1. HfWN2 [P-6m2]: PET-OMAD-S (machine-learned potential) unit cell volume (4 atoms) 43.09 Å³
2. Pb2Ti7SnO20 [P2/c]: r2SCAN+rVV10 unit cell volume 654.0 Å³, number of atoms in the cell 60, volume per atom 10.90 Å³
3. HfNi4Zn [F-43m]: GGA-PBEsol unit cell volume (24 atoms) 295.2 Å³
4. C15 ZrMn2: GGA-PBEsol unit cell volume 332.1 Å³, number of atoms in the cell 24, volume per atom 13.84 Å³
5. CuAuSn [I4/mmm]: MACE-MPA-0 (machine-learned potential) unit cell volume 226.5 Å³, number of formula units Z 4
6. In2Ge2O5 [P-3m1]: r2SCAN+rVV10 unit cell volume 119.5 Å³, number of atoms in the cell 9
7. HfTiS4 [I-4]: GGA-PBEsol (remark: doubtful) unit cell volume 312.4 Å³, number of atoms in the cell 12
8. CsOsF6 [R-3m]: r2SCAN+rVV10 unit cell volume (hexagonal axes) 425.5 Å³, number of atoms in the cell 24